DFT results

Compound; Space group; Method; Result
CdHg3Te4; Pm-3m; LDA; "volume of the conventional unit cell 211.3 Å³; number of formula units Z 1"
Cs₂Ni₃Se₄; Fmmm; r²SCAN; "unit cell volume (Z = 4) 978.5 Å³; volume per atom 27.18 Å³"
PdPtGeSi; Pmn2₁; PET-OMat-S (machine-learned potential); "unit cell volume 128.0 Å³; number of atoms in the cell 8; volume per atom 16.00 Å³"
PtS; P42/mmc; r²SCAN+rVV10; "unit cell volume 73.84 Å³; number of formula units Z 2"
Ti₂FeRu₄RhB₂; P4/mbm; r²SCAN; "unit cell volume 247.6 Å³; number of formula units Z 2"
K₂Au₄CdS₄; Ibam; vdW-DF-cx; "volume of the unit cell 1066 Å³; number of formula units Z 4"
PbVO₃Cl; Pnma; vdW-DF-cx; cell volume V (Z = 4) 374.4 Å³
In₂AlNSb₂; P3m1; GGA-PBEsol; "conventional cell volume (6 atoms) 153.2 Å³; volume per atom 25.54 Å³"
Mn₆Ga₂C; P4/mmm; r²SCAN; cell volume V (9 atoms) 119.4 Å³
Mg₂FeReO₆; R3; r²SCAN+U; "volume of the unit cell (hexagonal axes) 311.7 Å³; number of atoms in the cell 30; volume per atom 10.39 Å³"
β-GaN; -; rMS-RPBEl; volume of the conventional unit cell (Z = 4) 92.09 Å³
PbTaO₄; C2/c; r²SCAN+rVV10; "volume of the conventional unit cell 637.0 Å³; number of atoms in the cell 48"
Sn₄C₂AsSe; P6̄m2; r²SCAN; "cell volume V 150.2 Å³; number of atoms in the cell 8; volume per atom 18.77 Å³"
GeBi₂Te₄; R3m; r²SCAN+rVV10; "unit cell volume (hexagonal axes) 695.7 Å³; number of formula units Z 3; volume per atom 33.13 Å³"
K4Tb3HoS8; R-3m; r²SCAN+rVV10; "unit-cell volume (hexagonal axes) 1225 Å³; number of atoms in the cell 48"
PaPtP; P6₃/mmc; GGA-PBE; volume of the unit cell (Z = 2) 115.3 Å³
ScGaO₃; R32; r²SCAN; "volume of the conventional unit cell (hexagonal axes, Z = 6) 320.0 Å³; volume per atom 10.67 Å³"
Sr2XeF8; P4/mnc; r²SCAN+rVV10; "unit cell volume 367.6 Å³; number of atoms in the cell 22"
La₂NiCu₃Ge₄; P4̄m2; r²SCAN; "unit-cell volume 178.7 Å³; number of atoms in the cell 10"
tetragonal InTe; I4/mcm; r²SCAN+rVV10; "cell volume 512.8 Å³; number of formula units Z 8"
AlB3N2As2; Imm2; GGA-PBE; cell volume (Z = 2) 261.3 Å³
K₂GeI₄; Pba2; GGA-PBE; "unit cell volume (14 atoms) 625.0 Å³; volume per atom 44.64 Å³"
Cs₄MoS₄; P4̄3m; MACE-MPA-0 (machine-learned potential); "unit-cell volume 360.1 Å³; number of formula units Z 1"
TlCl₂; I4₁/a; HSEsol; "cell volume 743.5 Å³; number of atoms in the cell 24"
PbAl2SiO6; P-3m1; LDA; unit cell volume (Z = 1) 108.9 Å³
ordered Rb₁.₅K₀.₅ZnPb; Pm; WC; "conventional cell volume 301.4 Å³; number of atoms in the cell 8"
Cs3H2F; Immm; SCAN+rVV10; "unit cell volume (12 atoms) 349.9 Å³; volume per atom 29.16 Å³"
Sb₂O₅; C2/c; rev-vdW-DF2; "unit cell volume (28 atoms) 331.2 Å³; volume per atom 11.83 Å³"
YCu4P2; P42/mnm; r²SCAN; "unit cell volume 196.4 Å³; number of formula units Z 2"
CAl₄Cl₆O; R3m; r²SCAN+D3(BJ)-ATM; "unit cell volume (hexagonal axes) 946.8 Å³; number of formula units Z 3"
Co3AlB6O15; R3; PBE+U; "unit cell volume (hexagonal axes) 751.5 Å³; number of atoms in the cell 75"
Y₄Bi₂AsTe; P2/m; MACE-MPA-0 (machine-learned potential); "unit cell volume 234.3 Å³; number of atoms in the cell 8"